First-principles data

r2SCAN+rVV10 gives RbNiSnS3 (P2_1/m, monoclinic) a computed band gap of 0.00 eV.

r²SCAN predicts that SrLaPt2As2 (P-3m1, trigonal) has a plasma energy of 3.6 eV, a root mean square Fermi speed of 0.76 ×10⁶ m/s, a coupling weighted logarithmic mean phonon energy of 10 meV, a coupling weighted root mean square phonon energy of 14 meV, a lambda times mean square phonon energy of 62 meV² and a phonon energy below which half of lambda lies of 9.4 meV.

r²SCAN gives C15 ZrCo2 (Fd-3m) a states at the Fermi level per eV per atom of its element (Zr 4d) of 0.70 and a states at the Fermi level per eV per atom of its element (Co 3d) of 0.42.

r²SCAN gives Ca2AgGa3Al4 (P-4m2, tetragonal) a permittivity at 633 nm (ε1) of 8.3 and a permittivity at 633 nm (ε2) of 23.

r2SCAN+rVV10 predicts that TiSe2 (0001) grown on CuSbS2 (001) (remark: this method failed a lab check: work of separation) has a work of separation of 0.331 J/m².

LDA gives V3Cr3Sn2 (R32, rhombohedral) (1/1 superlattice) a density of states within about 0.4 eV of the Fermi level of 0.774 states/eV per atom.

r²SCAN predicts that Sr6RhAg2 (P2_1/c, monoclinic) has a resistivity times mean free path along worst axis of 66.2 ×10⁻¹⁶ Ω m².

r²SCAN gives Cu9Al2Ge (P4/mmm, tetragonal) a density of states within about 0.4 eV of the Fermi level of 0.283 states/eV per atom.

r²SCAN gives Nb3Mo7 (C2/m, monoclinic) an absorption of a small sphere in water (400 to 700 nm) of 10 μm²/μm³ and an absorption of a small sphere in water (700 to 1350 nm) of 3.7 μm²/μm³.

r²SCAN gives AgAu5 (Cm) a mean Bader basin volume (Ag) of 15.5 Å³ and a mean Bader basin volume (Au) of 17.9 Å³.

r2SCAN+rVV10 gives ZnInAsTe (Pmn21) a formation energy of -0.44 eV/atom.

r2SCAN+rVV10 predicts that Rb2HfBrCl5 (I4mm, tetragonal) has an energy above hull of 3 meV/atom, a cohesive energy of 4.10 eV/atom, a density of 3.87 g/cm³ and a formation energy with spin-orbit coupling of -2.274 eV/atom.